Simulation summary

monoclinic CsAuSnS$_{3}$ (C2/m)
functional: r2SCAN+rVV10
mean Bader effective charge Q$_{B}$ of Cs: 0.84 e
mean Bader effective charge Q$_{B}$ of Au: 0.01 e
mean Bader effective charge Q$_{B}$ of Sn: 1.56 e
mean Bader effective charge Q$_{B}$ of S: -0.81 e

rhombohedral GdThAs$_{2}$ (R$\bar{3}$m)
functional: r2SCAN+rVV10
mean Bader effective charge Q$_{B}$ of Gd: 1.64 e
mean Bader effective charge Q$_{B}$ of Th: 1.89 e
mean Bader effective charge Q$_{B}$ of As: -1.77 e

hexagonal CeHPo (P$\bar{6}$m2)
functional: r2SCAN
mean Bader effective charge Q$_{B}$ of Ce: 1.65 e
mean Bader effective charge Q$_{B}$ of H: -0.63 e
mean Bader effective charge Q$_{B}$ of Po: -1.02 e

CsAgOsCl6 (C2)
functional: r2SCAN+rVV10
mean Bader effective charge Q$_{B}$ of Cs: 0.90 e
mean Bader effective charge Q$_{B}$ of Ag: 0.63 e
mean Bader effective charge Q$_{B}$ of Os: 1.54 e
mean Bader effective charge Q$_{B}$ of Cl: -0.51 e

orthorhombic NiPd$_{4}$Al (Cmmm)
functional: r2SCAN
mean Bader effective charge Q$_{B}$ of Ni: 0.20 e
mean Bader effective charge Q$_{B}$ of Pd: -0.55 e
mean Bader effective charge Q$_{B}$ of Al: 1.99 e

cubic Ca$_{2}$Pt$_{6}$B (Fm$\bar{3}$m)
functional: r2SCAN
mean Bader effective charge Q$_{B}$ of Ca: 1.37 e
mean Bader effective charge Q$_{B}$ of Pt: -0.52 e
mean Bader effective charge Q$_{B}$ of B: 0.40 e

triclinic C$_{26}$H$_{22}$CuN$_{4}$O$_{10}$ (P$\bar{1}$)
functional: r2SCAN+rVV10
mean Bader effective charge Q$_{B}$ of N: -0.48 e
mean Bader effective charge Q$_{B}$ of H: 0.14 e
mean Bader effective charge Q$_{B}$ of Cu: 1.22 e
mean Bader effective charge Q$_{B}$ of C: 0.27 e
mean Bader effective charge Q$_{B}$ of O: -0.94 e

VRhZn (P4/nmm)
functional: r2SCAN
mean Bader effective charge Q$_{B}$ of V: 0.72 e
mean Bader effective charge Q$_{B}$ of Rh: -0.94 e
mean Bader effective charge Q$_{B}$ of Zn: 0.22 e

rhombohedral CaNiCuSi (R3m)
functional: r2SCAN
mean Bader effective charge Q$_{B}$ of Ca: 1.40 e
mean Bader effective charge Q$_{B}$ of Ni: -0.72 e
mean Bader effective charge Q$_{B}$ of Cu: -0.43 e
mean Bader effective charge Q$_{B}$ of Si: -0.25 e

triclinic Cr(PO$_{4}$)F (P$\bar{1}$)
functional: r2SCAN+U
mean Bader effective charge Q$_{B}$ of Cr: 2.24 e
mean Bader effective charge Q$_{B}$ of P: 3.90 e
mean Bader effective charge Q$_{B}$ of O: -1.37 e
mean Bader effective charge Q$_{B}$ of F: -0.67 e

Cs6TlSb3 (P21/m)
functional: r2SCAN+rVV10
mean Bader effective charge Q$_{B}$ of Cs: 0.67 e
mean Bader effective charge Q$_{B}$ of Tl: -0.09 e
mean Bader effective charge Q$_{B}$ of Sb: -1.31 e

orthorhombic BaSrAuGeSi$_{2}$ (Fmmm)
functional: r2SCAN
mean Bader effective charge Q$_{B}$ of Ba: 1.23 e
mean Bader effective charge Q$_{B}$ of Sr: 1.44 e
mean Bader effective charge Q$_{B}$ of Au: -1.18 e
mean Bader effective charge Q$_{B}$ of Ge: -0.74 e
mean Bader effective charge Q$_{B}$ of Si: -0.37 e

EuGe2-type SrGe$_{2}$
functional: r2SCAN
mean Bader effective charge Q$_{B}$ of Sr: 1.36 e
mean Bader effective charge Q$_{B}$ of Ge: -0.68 e

triclinic C$_{12}$H$_{12}$N$_{2}$O$_{5}$S (P$\bar{1}$)
functional: r2SCAN+rVV10
mean Bader effective charge Q$_{B}$ of C: 0.17 e
mean Bader effective charge Q$_{B}$ of H: 0.28 e
mean Bader effective charge Q$_{B}$ of O: -1.37 e
mean Bader effective charge Q$_{B}$ of N: -1.30 e
mean Bader effective charge Q$_{B}$ of S: 4.05 e

rhombohedral LiTlSn$_{2}$I$_{6}$ (R3)
functional: r2SCAN+rVV10
mean Bader effective charge Q$_{B}$ of Li: 0.91 e
mean Bader effective charge Q$_{B}$ of Tl: 0.59 e
mean Bader effective charge Q$_{B}$ of Sn: 0.98 e
mean Bader effective charge Q$_{B}$ of I: -0.58 e

monoclinic Y$_{6}$Sn$_{2}$SbTe$_{3}$ (C2/m)
functional: r2SCAN+rVV10
mean Bader effective charge Q$_{B}$ of Y: 1.70 e
mean Bader effective charge Q$_{B}$ of Sn: -2.00 e
mean Bader effective charge Q$_{B}$ of Sb: -1.83 e
mean Bader effective charge Q$_{B}$ of Te: -1.45 e

tetragonal CaPt$_{2}$Si$_{2}$ (I4/mmm)
functional: r2SCAN
mean Bader effective charge Q$_{B}$ of Ca: 1.43 e
mean Bader effective charge Q$_{B}$ of Pt: -1.33 e
mean Bader effective charge Q$_{B}$ of Si: 0.61 e

Pr3NS3 (Pnma)
functional: r2SCAN
mean Bader effective charge Q$_{B}$ of Pr: 1.95 e
mean Bader effective charge Q$_{B}$ of N: -1.72 e
mean Bader effective charge Q$_{B}$ of S: -1.38 e

tetragonal TiMnRh$_{2}$ (P4/mmm)
functional: r2SCAN
mean Bader effective charge Q$_{B}$ of Ti: 1.53 e
mean Bader effective charge Q$_{B}$ of Mn: 0.76 e
mean Bader effective charge Q$_{B}$ of Rh: -1.14 e

triclinic LiMoCl$_{6}$ (P1)
functional: r2SCAN+U+rVV10
mean Bader effective charge Q$_{B}$ of Li: 0.91 e
mean Bader effective charge Q$_{B}$ of Mo: 2.16 e
mean Bader effective charge Q$_{B}$ of Cl: -0.51 e

tetragonal Ag$_{4}$Zn$_{3}$Al (P4/mmm)
functional: r2SCAN
mean Bader effective charge Q$_{B}$ of Ag: -0.50 e
mean Bader effective charge Q$_{B}$ of Zn: 0.30 e
mean Bader effective charge Q$_{B}$ of Al: 1.11 e

tetragonal Sr$_{2}$Cu$_{4}$GaSi$_{3}$ (P$\bar{4}$m2)
functional: r2SCAN
mean Bader effective charge Q$_{B}$ of Sr: 1.35 e
mean Bader effective charge Q$_{B}$ of Cu: -0.39 e
mean Bader effective charge Q$_{B}$ of Ga: 0.01 e
mean Bader effective charge Q$_{B}$ of Si: -0.39 e

tetragonal RuPdAl$_{2}$ (P4/mmm)
functional: r2SCAN
mean Bader effective charge Q$_{B}$ of Ru: -2.24 e
mean Bader effective charge Q$_{B}$ of Pd: -1.78 e
mean Bader effective charge Q$_{B}$ of Al: 2.01 e

orthorhombic Rb$_{2}$Mg$_{3}$SiAs$_{4}$ (C222)
functional: r2SCAN+rVV10
mean Bader effective charge Q$_{B}$ of Rb: 0.79 e
mean Bader effective charge Q$_{B}$ of Mg: 1.59 e
mean Bader effective charge Q$_{B}$ of Si: 0.80 e
mean Bader effective charge Q$_{B}$ of As: -1.79 e